DFT results

Compound; Symmetry; Case; Functional; Remark; Result
Li2HgSiSe3Te; P1; P1 order with 50% unlike pairs; DFT (r2SCAN); -; "hole effective mass mh* harmonically averaged over directions 0.868 m_e; relative energy E_rel (reference: Cm ordering) 9.208 meV/atom"
C4H6N2Se3; P21/c; -; r²SCAN+D4; -; hole effective mass mh* harmonically averaged over directions 5.294 m_e
tetragonal BeAg2SiO4; I-4; -; DFT (PBEsol); -; hole effective mass mh* harmonically averaged over directions 2.650 m_e
rhombohedral CBrN; R3m; -; r²SCAN+D3(BJ)+SOC; -; hole effective mass mh* harmonically averaged over directions 1.700 m_e
CsAgCaH4; I4mm; -; PBEsol+D3(BJ); -; hole effective mass mh* harmonically averaged over directions 0.565 m_e
Ba2PbTiO6; Fm-3m; +3% biaxial strain in the (001) plane; GLLB-SC; -; hole effective mass mh* harmonically averaged over directions 1.553 m_e
rhombohedral TiRuO3; R3c; -; PBEsol+U; -; hole effective mass mh* harmonically averaged over directions 1.136 m_e
cubic caesium fluoride; Fm-3m; cell parameters taken from TlF; DFT (r2SCAN); -; hole effective mass mh* harmonically averaged over directions 1.314 m_e
orthorhombic CsRbPdH4; Pmmm; -; DFT (r2SCAN); doubtful; hole effective mass mh* harmonically averaged over directions 0.967 m_e
trigonal CsK2At3; P-3m1; -; DFT (PBEsol); -; "hole effective mass mh* harmonically averaged over directions 0.958 m_e; G_VRH 4.75 GPa; E_VRH 12.36 GPa; C11 16.17 GPa; C12 5.71 GPa"
rhombohedral Bi2Sb2Se3Te3; R-3m; 20% unlike-species pairs, R-3m ordering; r²SCAN+D3(BJ); doubtful: the gap is so narrow that the bands may be inverted; hole effective mass mh* harmonically averaged over directions 0.257 m_e
monoclinic CsRbAg6Te4; C2/m; +1.6% [001] uniaxial strain; DFT (r2SCAN); doubtful: the result may have an error that comes from the set-up or the analysis; hole effective mass mh* harmonically averaged over directions 0.552 m_e
tetragonal NaLi2F3; I4/mmm; -; r²SCAN-L; -; hole effective mass mh* harmonically averaged over directions 2.010 m_e
tetragonal BaSr2MgAs2O; I4mm; cell parameters taken from BaSr2MgSb2O; DFT (r2SCAN); doubtful; hole effective mass mh* harmonically averaged over directions 0.473 m_e
Li2V2Se3S; P3m1; -; optB88-vdW; -; hole effective mass mh* harmonically averaged over directions 1.255 m_e
triclinic Ge4RuP4; P1; -0.75% [100] uniaxial strain; DFT (PBEsol); -; "hole effective mass mh* harmonically averaged over directions 1.175 m_e; strain energy Es 0.469 meV/atom; tension-positive uniaxial stress -1.050 GPa"